Calculated properties

According to r2SCAN, Fe6CoPt12 in R-3, No. 148 has an absolute value of the spin moment μ_S at the Fe site (SOC included) of 3.36 μB, an absolute value of the spin moment μ_S at the Co site (SOC included) of 2.25 μB, an absolute value of the spin moment μ_S at the Pt site (SOC included) of 0.38 μB and a total spin moment M_spin with spin–orbit coupling (SOC) of 26.13 μB per formula unit.
According to r2SCAN+D4, C18H14N2S4 in P2_1/c, No. 14 ((100) biaxial strain, ε = +0.5%) (remark: doubtful) has an average electron effective mass of 3.33 m_0.
At the r2SCAN+rVV10 level, CsAg3Br6 in P1, No. 1 shows a V_zz(Cs) of 4.71 ×10²¹ V/m², an EFG asymmetry parameter η at the Cs site of 0.51, a Cs NQCC (absolute value) of 0.391 MHz and a max. NQR freq. (Cs) of 0.082 MHz.
According to r2SCAN+rVV10, the AlN(11-20) [P6_3mc]/Zn2PN3(100) [Cmc2_1] interface has a separation work of 4.15 J/m2, a minimum interfacial distance of 1.94 angstrom and a potential step due to the interface dipole of 0.642 eV.
At the PBEsol level, Zr2RuPd in Fm-3m, No. 225 shows a bulk modulus of 175 GPa.
At the r2SCAN level, FeAlO3 in Pna2_1, No. 33 shows a T_ord (mean field) of 844 K, a Weiss constant θ of -1010 K and a spin-wave bandwidth of 103 meV.
At the LDA level, Mo4GaGeC2 in P-6m2, No. 187 (-1.5% [0001] uniaxial strain) shows an electronic DOS in a window of about ±0.2 eV centered on the Fermi energy of 0.529 states/eV per atom.
At the r2SCAN+rVV10 with HSE06 band edges level, a vacancy on the H sublattice in CsOH·3H2O in P2_1/c, No. 14 (4e Wyckoff site, (x, y, z) = (0.35, 0.66, 0.41)) shows a transition level ε(2+/3+) measured from the VBM of 0.86 eV, a transition level ε(2+/3+) measured down from the CBM of 5.65 eV, a transition level ε(+/2+) measured from the VBM of 1.87 eV, a transition level ε(+/2+) measured down from the CBM of 4.64 eV, a transition level ε(-/+) measured from the VBM of 2.25 eV and a transition level ε(-/+) measured down from the CBM of 4.26 eV.